First-principles data

Within r²SCAN, LaPtCu2 (R3m, no. 160) is found to have a per-atom electron population of the occupied Cu(3d) states of 9.7 and an occupied Cu 3d band center relative to the Fermi level of -2.90 eV.
Mg2Nb2MoO8 (C2/c, no. 15) was studied in r²SCAN+U, where its m_e* equals 6.40 m_e.
Ba5As2O2 (Ima2, no. 46) was studied in r²SCAN+rVV10 and r²SCAN, where its electron polaron coupling constant α equals 1.44, its polaron binding energy for electrons equals 37 meV, its electron polaron effective mass equals 0.41 m_e and its mean polar LO phonon energy equals 25 meV.
B1 lead telluride was studied in r²SCAN+rVV10 shifted to the HSE06 gap, where its α_direct at λ = 589 nm equals 71 per μm and its ideal solar cell efficiency for a 0.5 μm thick absorber with direct absorption only equals 27.7 %.
Mg2Hf2Pt3 (R-3m, no. 166) was studied in r²SCAN, where its L* (CIELAB colour) equals 81, its a* coordinate in CIELAB color space equals -3, its CIE b* equals 18 and its C*_ab equals 18.
Within r²SCAN, Zr5B4 (P-6m2, no. 187) is found to have a mean atomic volume of 14.7 A^3/atom.
Cs2ReF6 (P-3m1) was studied in DFT-LDA, where its magnetic moment equals 0.33 Bohr magnetons per atom.
strontium monofluorophosphate (P21/c, no. 14) (evaluated at temperature T = 300 K) was studied in r²SCAN, where its phonon frequency below which 50% of the heat is carried equals 55 1/cm and its phonon frequency below which 90% of the heat is carried equals 153 1/cm.
CaMg3Ga2 (C2/m, no. 12) was studied in r²SCAN, where its Ca 3d contribution to N(E_F) in states per eV per Ca atom equals 0.33, its Ga 4s contribution to N(E_F) in states per eV per Ga atom equals 0.028 and its Ga 4p contribution to N(E_F) in states per eV per Ga atom equals 0.67.
RaMoN3 (C2/m, no. 12) was studied in r²SCAN, where its principal EFG component V_zz at the Ra site equals -27.2 ×10²¹ V/m², its radium electric field gradient (EFG) asymmetry parameter equals 0.50, its principal EFG component V_zz at the Mo site equals -11.3 ×10²¹ V/m², its molybdenum electric field gradient (EFG) asymmetry parameter equals 0.52, its magnitude of C_Q(Mo) equals 6.01 MHz and its highest NQR transition frequency for Mo equals 1.72 MHz.
InCu2SnBi (C2/m, no. 12) was studied in GGA-PBEsol, where its mean density of states in a window of roughly ±0.2 eV centred on E_F equals 0.360 states/eV per atom, its Voigt–Reuss–Hill shear modulus equals 20.14 GPa, its modulus of elasticity (Hill average) equals 55.03 GPa, its polycrystalline Poisson's ratio ν (Hill average) equals 0.366, its polycrystalline longitudinal sound velocity equals 3.278 km/s and its polycrystalline shear wave velocity equals 1.506 km/s.
Within r²SCAN, CrZn12 (I4/mmm, no. 139) is found to have a DOS at the Fermi level of 0.21 per eV per atom.
Cs2BaNpO6 (Fm-3m, no. 225) was studied in r²SCAN, where its magnetic moment equals 0.10 Bohr magnetons per atom.
The (100) surface of Pd2Ni (C2/m) (9.8 Å film) was studied in PBEsol+DMFT, where its largest paramagnetic-state d-shell local moment at long times equals 0.864 μ_B and its largest unscreened (instantaneous) d-shell local moment equals 1.063 μ_B.
Within r²SCAN with HSE06 band edges, interstitial S in Cu10Te4S13 (Cm, no. 8) (Δμ at the growth limit of lowest defect ΔH_f) is found to have a defect formation energy of the +2 charge state for E_F at the valence band edge of 1.03 eV, a defect formation energy of the +1 charge state for E_F at the valence band edge of 1.07 eV and a defect formation energy of the -2 charge state for E_F at the valence band edge of 3.80 eV.
The (100) surface of KLi2SbSe4 (I-42m) (3.5 Å film) was studied in DFT-LDA (remark: doubtful: it includes the strain energy of another functional's geometry), where its surface formation energy equals 0.37 J/m^2.
Within r²SCAN+rVV10, C6H12MnN8O4 (P-1, no. 2) (remark: without LO-TO splitting) is found to have a highest phonon wavenumber at q = 0 (without LO–TO splitting) of 3295 1/cm.
Within r²SCAN+rVV10 with HSE06 band edges, the BaGeO3(001)/PbZrO3(011) interface is found to have an E_v(BaGeO3) - E_v(PbZrO3) of -1.17 eV and an E_c(BaGeO3) - E_c(PbZrO3) of 0.802 eV.
An O monovacancy in grossite calcium dialuminate (reduced coordinates (0, 0.47, 0.25), position 4e) was studied in r²SCAN with HSE06 band edges (remark: further charges may be stable), where its zero-phonon line for hole capture in charge state 0 equals 2.94 eV, its relaxation energy for hole capture in charge state 0 equals 1.57 eV, its mean energy of the phonons coupled to hole capture by a centre of charge 0 equals 64 meV, its S (Huang–Rhys, lower bound) for h⁺ capture at q = 0 equals 24.5, its classical barrier height E_b for nonradiative h⁺ capture at q = 0 equals 0.30 eV and its emission peak energy for radiative hole capture in charge state 0 equals 1.37 eV.
Within PBEsol+D3(BJ), a neutral La-on-Sr antisite (site 2 of 2) in NaSr2LaS4 (P2/m, no. 10) (supercell size: 32 atoms, reference: pure elements) (remark: doubtful: it includes the strain energy of another functional's geometry) is found to have a formation enthalpy of 0.05 eV.
Sc2V3O8(101) (C2/m, no. 12) was studied in r²SCAN, where its surface formation energy equals 1.33 J/m^2.
Mo substituting for Ru in RuCuAl (F-43m) (6.25% Mo) was studied in r²SCAN (remark: doubtful), where its M_tot per cell equals 2 μ_B.
Within r²SCAN, LiAuMoO4 (I-4, no. 82) is found to have a softest optical mode frequency at q = 0 (negative if unstable) of -74.12 1/cm, a mean electronic dielectric constant ε_∞ of 4.156, an isotropically averaged refractive index n(λ → ∞) of 2.038 and an optical birefringence (extraordinary minus ordinary) of 0.188.
SrB4Se7 (Pmn21) was studied in r²SCAN, where its bulk elastic modulus equals 55 GPa.
Al2SiTe (I-42d, no. 122) was studied in r²SCAN with the gap of HSE06, with independent particles, where its max. principal RI (λ = 1310 nm) equals 3.14.
Nb4C2BiS (P-6m2, no. 187) was studied in r²SCAN, where its per-atom electron population of the occupied Bi(6p) states equals 3.3, its occupied Bi 6p band center relative to the Fermi level equals -3.81 eV, its per-atom electron population of the occupied S(3p) states equals 4.5 and its occupied S 3p band center relative to the Fermi level equals -5.82 eV.
Within r²SCAN with HSE06 band edges, Zn on Ga's site in Ga(IO3)3 (P63) (in equilibrium with the phases into which the crystal would decompose) (remark: further charges may be stable) is found to have a formation energy for E_F in the middle of the band gap of 0.31 eV.
Within r²SCAN, sodium thallide (Cmcm, no. 63) is found to have a wavelength of the dip in R(λ) of 450 nm and a reflectance R(λ_dip) of 62 %.
Fe2MoAl (Fm-3m, no. 225) was studied in r²SCAN, where its interband part of Im ε(ω) at a photon energy of 0.5 eV equals 48, its interband part of Im ε(ω) at a photon energy of 0.75 eV equals 34, its interband part of Im ε(ω) at a photon energy of 1 eV equals 33, its interband part of Im ε(ω) at a photon energy of 1.25 eV equals 31, its interband part of Im ε(ω) at a photon energy of 1.5 eV equals 28 and its interband part of Im ε(ω) at a photon energy of 2 eV equals 25.
Ta5Nb2 (I4/mmm, no. 139) (-1.5% (001) biaxial strain) was studied in GGA-PBEsol, where its strain energy per atom equals 7.137 meV per atom and its avg. in-plane stress (+ = tension) equals -4.274 GPa.
Within DFT-LDA, CrPt2In (P4/mmm, no. 123) (remark: doubtful: it includes the strain energy of another functional's geometry) is found to have a ΔE_f of -0.15 eV atom⁻¹.
Within r²SCAN, ThMgIr2H6 (R-3m, no. 166) is found to have an energy above hull (E_hull) of 0.0 meV per atom, a cohesive energy of the solid of 4.14 eV atom⁻¹, a mass per unit volume of 11.19 g cm⁻³ and a heat of formation with spin-orbit effects included of -0.541 eV atom⁻¹.